{"compound": "Ca2KRbAs2", "space_group": "No. 99", "method": "rSCAN", "direction-averaged hole mass mh (harmonic mean) [m₀]": 1.157}
{"compound": "B5PAs2Sb2", "space_group": "Imm2", "method": "MS2", "direction-averaged hole mass mh (harmonic mean) [m₀]": 0.255}
{"compound": "In2RbCsCl6", "space_group": "No. 8", "method": "r²SCAN", "remark": "doubtful", "direction-averaged hole mass mh (harmonic mean) [m₀]": 2.129}
{"compound": "FrScSe2", "space_group": "R-3m", "method": "r²SCAN", "direction-averaged hole mass mh (harmonic mean) [m₀]": 0.435}
{"compound": "AlGaIn5P7", "space_group": "No. 160", "system": "+2.4% biaxial strain in the (0001) plane, other dimensions held", "method": "r²SCAN", "direction-averaged hole mass mh (harmonic mean) [m₀]": 0.205, "total energy per atom referenced to zero strain [meV atom⁻¹]": 14.66, "average in-plane stress (tensile positive) [GPa]": 3.844}
{"compound": "Zr2SOH2Br2", "space_group": "No. 6", "method": "optB88-vdW", "direction-averaged hole mass mh (harmonic mean) [m₀]": 1.014}
{"compound": "K2O", "space_group": "No. 136", "method": "r²SCAN", "remark": "doubtful", "direction-averaged hole mass mh (harmonic mean) [m₀]": 4.043}
{"compound": "Lu3LaSe4F4", "space_group": "No. 44", "method": "r²SCAN", "direction-averaged hole mass mh (harmonic mean) [m₀]": 0.570}
{"compound": "In3Al2P4Sb", "space_group": "R3m", "method": "r²SCAN", "direction-averaged hole mass mh (harmonic mean) [m₀]": 0.267}
{"compound": "Ca6SO2Br6", "space_group": "P-31m", "method": "MGGAC", "direction-averaged hole mass mh (harmonic mean) [m₀]": 1.281}
{"compound": "ZnCdSi2Sb3P", "space_group": "No. 1", "method": "LDA", "direction-averaged hole mass mh (harmonic mean) [m₀]": 0.145, "alloy formation enthalpy from the I-4 parent compounds CdZnSi2P4 and CdZnSi2Sb4 [meV atom⁻¹]": 24.18}
{"compound": "ScRbO2", "space_group": "No. 122", "method": "GGA-PBEsol", "direction-averaged hole mass mh (harmonic mean) [m₀]": 1.912, "G_VRH [GPa]": 18.17, "Young's modulus (Voigt–Reuss–Hill average) [GPa]": 48.53, "elastic stiffness coefficient c11 [GPa]": 99.42, "elastic stiffness coefficient c12 [GPa]": 33.36}
{"compound": "FeSeS", "space_group": "No. 14", "method": "r²SCAN", "direction-averaged hole mass mh (harmonic mean) [m₀]": 0.842}
{"compound": "Cd2Mg2Te3S", "space_group": "No. 6", "method": "HSE", "direction-averaged hole mass mh (harmonic mean) [m₀]": 0.344}
{"compound": "NaBaAs", "space_group": "P4/nmm", "method": "GGA-PBEsol", "direction-averaged hole mass mh (harmonic mean) [m₀]": 0.272, "G_VRH [GPa]": 19.14, "Young's modulus (Voigt–Reuss–Hill average) [GPa]": 47.96, "elastic stiffness coefficient c11 [GPa]": 64.49, "elastic stiffness coefficient c12 [GPa]": 14.55}
{"compound": "Ge2ZrF8", "space_group": "No. 12", "system": "+0.5% uniaxial strain along [010]", "method": "rev-vdW-DF2", "direction-averaged hole mass mh (harmonic mean) [m₀]": 1.518, "total energy per atom referenced to zero strain [meV atom⁻¹]": 0.090, "tension-positive uniaxial stress [GPa]": 0.526}
{"compound": "AuAsSe4", "space_group": "No. 15", "method": "r²SCAN", "remark": "doubtful", "direction-averaged hole mass mh (harmonic mean) [m₀]": 0.836}
{"compound": "InAl2Se3", "space_group": "C2/m", "method": "rev-vdW-DF2", "direction-averaged hole mass mh (harmonic mean) [m₀]": 0.698}
{"compound": "scheelite-type TcKO4", "system": "+0.8% biaxial strain in the (001) plane", "method": "rSCAN", "remark": "doubtful", "direction-averaged hole mass mh (harmonic mean) [m₀]": 4.957}
{"compound": "Li9NSe3", "space_group": "No. 221", "method": "GGA-PBEsol", "direction-averaged hole mass mh (harmonic mean) [m₀]": 0.705, "G_VRH [GPa]": 35.30, "Young's modulus (Voigt–Reuss–Hill average) [GPa]": 83.53, "elastic stiffness coefficient c11 [GPa]": 83.08, "elastic stiffness coefficient c12 [GPa]": 24.36}
{"compound": "SrHN", "space_group": "I4mm", "method": "r2SCAN+D3(BJ)", "direction-averaged hole mass mh (harmonic mean) [m₀]": 0.875}
{"compound": "RbCsBr2Cl4", "space_group": "No. 166", "system": "1 + 1 superlattice", "method": "MS2", "remark": "doubtful", "direction-averaged hole mass mh (harmonic mean) [m₀]": 2.835}
{"compound": "Hf3S4Se2", "space_group": "No. 157", "method": "r2SCAN+D3(BJ)", "direction-averaged hole mass mh (harmonic mean) [m₀]": 0.738}
{"compound": "C27H20OS2", "space_group": "No. 2", "method": "r²SCAN", "direction-averaged hole mass mh (harmonic mean) [m₀]": 5.365}
{"compound": "Zn3CdTe3Se", "space_group": "No. 25", "method": "r²SCAN", "remark": "doubtful", "direction-averaged hole mass mh (harmonic mean) [m₀]": 0.494}
{"compound": "HfCa5BaO8", "space_group": "No. 71", "method": "HLE17", "remark": "doubtful", "direction-averaged hole mass mh (harmonic mean) [m₀]": 1.252}
{"compound": "Ca3PBrI2", "space_group": "No. 6", "method": "r²SCAN", "direction-averaged hole mass mh (harmonic mean) [m₀]": 1.374}
{"compound": "Zn2Be2MgS5", "space_group": "No. 160", "system": "-1% biaxial strain in the (10-10) plane", "method": "GGA-PBEsol", "direction-averaged hole mass mh (harmonic mean) [m₀]": 0.537, "total energy per atom referenced to zero strain [meV atom⁻¹]": 1.806, "average in-plane stress (tensile positive) [GPa]": -1.532}
{"compound": "Ga2Mg2O5", "space_group": "No. 160", "method": "r²SCAN", "remark": "doubtful", "direction-averaged hole mass mh (harmonic mean) [m₀]": 2.945}
{"compound": "Ga2AlIn2P4As", "space_group": "No. 8", "system": "+2.4% uniaxial strain along [100], other dimensions held", "method": "r²SCAN", "direction-averaged hole mass mh (harmonic mean) [m₀]": 0.220, "total energy per atom referenced to zero strain [meV atom⁻¹]": 5.809, "tension-positive uniaxial stress [GPa]": 3.404}
{"compound": "InGaAl3Sb5", "space_group": "R3m", "system": "R3m order with 21% unlike pairs", "method": "r²SCAN", "direction-averaged hole mass mh (harmonic mean) [m₀]": 0.162, "relative energy taking the R3m atomic ordering with 14% unlike-species pairs as zero [meV atom⁻¹]": -0.568}
{"compound": "B2 CsBr", "system": "-1.6% biaxial strain in the (110) plane", "method": "EV93", "remark": "doubtful", "direction-averaged hole mass mh (harmonic mean) [m₀]": 1.505}